ZnAl2GeN4 [I-42m], Si on Al's site
functional: r2SCAN with HSE06 band edges
transition level above valence band (+1/0): 4.18 eV
transition level below conduction band (+1/0): 0.05 eV

Sr3AlP3 [Cmce], Si on Al's site
functional: DD-RSH-CAM
remark: further charges may be stable
transition level above valence band (+1/0): 1.97 eV
transition level below conduction band (+1/0): 0.03 eV

lanthanum lutetium oxide [Pnma], F replacing O, site 4c at 0.45 0.25 0.62
functional: r2SCAN with HSE06 band edges
remark: further charges may be stable
transition level above valence band (+1/-1): 5.30 eV
transition level below conduction band (+1/-1): 1.06 eV

Ti3Bi6TeO18 [P1], O vacancy defect, site 1a at 0.39 0.04 0.91
functional: r2SCAN with HSE06 band edges
remark: further charges may be stable
transition level above valence band (+2/0): 3.22 eV
transition level below conduction band (+2/0): 0.53 eV

zinc-blende indium antimonide, Sn replacing In
functional: r2SCAN+rVV10 with HSE06 band edges
remark: further charges may be stable
transition level above valence band (+1/0): 0.36 eV
transition level below conduction band (+1/0): 0.00 eV

zinc-blende Si0.5Ge0.5, F interstitial, an ordered alloy
functional: r2SCAN
remark: F_i(+1) can rearrange into a lower defect; F_i can rearrange into a lower defect
transition level above valence band (+1/-1): 0.14 eV

chalcostibite copper antimony disulfide [Pnma], H interstitial
functional: HSE06
transition level above valence band (+1/-1): 0.96 eV
transition level below conduction band (+1/-1): 0.66 eV

monoclinic zirconium dioxide [P2_1/c], complex of Al replacing Zr and Ca replacing Zr
functional: r2SCAN
remark: the host may rearrange around Al_Zr–Ca_Zr(+1); a lower state of Al_Zr–Ca_Zr(+1) may be missing; the host may rearrange around Al_Zr–Ca_Zr(0)
transition level above valence band (+1/0): -0.31 eV